According to MACE-MPA-0+D3(BJ) (machine-learned potential), LuSb₅TeO₁₂ in P1, no. 1 has a cell volume V (Z = 1) of 280.2 Å³.
At the optB88-vdW level, InH₃ (indigane) in Immm, no. 71 shows a cell volume V (Z = 2) of 97.95 Å³.
According to HSE06, the La-Pd-Au-Ag compound LaPdAuAg in R3m, no. 160 has a cell volume V (hexagonal axes, 12 atoms) of 270.2 Å³.
According to PBE+U, Hg₃Co₃B₄O₁₂ in R3, no. 146 has a cell volume V (hexagonal axes, 66 atoms) of 842.8 Å³.
According to r2SCAN, the Na-Au-Ga compound Na₄Au₃Ga in I4/mcm, no. 140 has a cell volume V of 697.0 Å³ and a number of formula units Z of 4.
According to PBEsol, W₂SeS₆O₃ in Cmmm, no. 65 has a cell volume V of 508.3 Å³ and a number of atoms in the cell of 24.
At the PBEsol level, Zr6Ge2N in P-31m shows a cell volume V (9 atoms) of 178.7 Å³ and a volume per atom of 19.86 Å³.
At the r2SCAN-L level, zincblende indium(III) antimonide shows a cell volume V of 285.2 Å³, a number of formula units Z of 4 and a volume per atom of 35.65 Å³.
At the SevenNet-0 (machine-learned potential) level, lanthanum yttrium vanadium oxide (LaYV₂O₈) in I-4, no. 82 shows a cell volume V of 312.1 Å³ and a number of formula units Z of 2.
At the N12 level, tin bismuth sulfide (Sn₂Bi₂S₅) in Cm, no. 8 shows a cell volume V of 482.8 Å³ and a number of atoms in the cell of 18.
At the r2SCAN level, Zn7BeSi4O16 in P2 shows a cell volume V of 304.1 Å³ and a number of formula units Z of 1.
At the PET-MAD-S 1.6+D3(BJ) (machine-learned potential) level, PbGeC₂ in P3m1, no. 156 shows a cell volume V (4 atoms) of 60.11 Å³.
At the PBE0 level, AlO(OH) in Pmn21 shows a cell volume V of 56.40 Å³ and a number of formula units Z of 2.
According to PBEsol, As₃AlN₄ in R3m, no. 160 has a cell volume V (hexagonal axes) of 374.7 Å³ and a number of atoms in the cell of 24.
At the r2SCAN level, the La-Rh-Zn compound LaRh₂Zn₂ in I4/mmm, no. 139 shows a cell volume V of 184.3 Å³ and a number of atoms in the cell of 10.
At the LDA level, HfSnO4 in Cmmm shows a cell volume V of 143.4 Å³ and a number of atoms in the cell of 12.